DFT results

Within r²SCAN with HSE06 band edges, Cl on O's site in wolframite-type MgWO4 (P2/c) (site 4g at 0.28 0.39 0.06, in the growth that favours it most) (remark: further charges may be stable) is found to have a formation energy at the VBM for charge state +1 of -1.50 eV and a formation energy at the VBM for charge state 0 of 2.24 eV.
Within r²SCAN+rVV10, Gd2I5 (P21/m) is found to have a Curie temperature T_C of 58 K, a T_MF of 324 K, a Curie-Weiss temperature θ_CW of 316 K and a spin-wave bandwidth of 41 meV.
Within r2SCAN, HfZrCo2Sb2 (Pm) is found to have a conduction-band density-of-states effective mass of 3.8 m₀, an effective density of states at the conduction band edge at 300 K of 1.8e+20 per cm³, a gap to the next-higher conduction band of 0.00 eV, an effective mass of holes of 1.4 m₀, a m*_DOS,h of 4.1 m₀ and a N_v at 300 K of 2.1e+20 per cm³.
Within HSE06, K2Mn(SO4)F3 (Pbcn) is found to have a calculated minimum direct band gap of 3.68 eV.
Within r²SCAN+U, NiSn(PO4)2 (P21/m) (temp. 300 K) is found to have a median free path ℓ of the phonons that carry heat of 59 nm, a median group velocity v_g of the heat carriers of 3.1 km s⁻¹ and a κ-weighted median phonon relaxation time of 18 ps.
Conduction-band electrons in AuAsO4 (C2/c) was studied in r²SCAN + SOC, where its thermopower S with 1e+18 carriers/cm³ at 600 K equals -805 uV/K, its thermopower S with 1e+19 carriers/cm³ at 600 K equals -607 uV/K, its thermopower S with 1e+20 carriers/cm³ at 600 K equals -409 uV/K and its thermopower S with 1e+21 carriers/cm³ at 600 K equals -216 uV/K.
Within HSE06, the complex formed by substitutional F on the O site and substitutional F on the O site in anatase titanium dioxide (I41/amd) is found to have an association energy (positive if bound) for Fermi level at the host's own trapped hole's level of -0.06 eV, an association energy (positive if bound) for E_F at midgap of -0.06 eV, an association energy (positive if bound) for E_F at the CBM of -0.06 eV and an association energy (positive if bound) for neutral defects of -0.06 eV.
manganese titanate-I was studied in r²SCAN+U, where its specific heat (300 K) equals 0.647 kJ/(kg K).
Within r²SCAN+rVV10, La3Te4 (I-43d) is found to have a DOS at E_F with SOC of 0.88 per eV per atom.
Conduction-band electrons in Ag6MgF8 (R-3) was studied in HSE06 + SOC, where its thermopower S with 1e+18 carriers/cm³ at 600 K equals -496 uV/K, its thermopower S with 1e+19 carriers/cm³ at 600 K equals -300 uV/K and its thermopower S with 1e+20 carriers/cm³ at 600 K equals -125 uV/K.
Ba2P (P-3m1) was studied in r²SCAN+rVV10, where its elastic stiffness C11 equals 33.5 GPa, its elastic stiffness C12 equals 10.8 GPa, its elastic stiffness C13 equals 3.6 GPa, its elastic stiffness C33 equals 24.2 GPa, its elastic stiffness C44 equals 0.8 GPa and its elastic stiffness C14 equals -0.7 GPa.
CdPb3S2Se2 (Pmm2) was studied in HSE06 (remark: doubtful), where its hole effective mass (harmonic mean over directions) equals 0.123 m₀.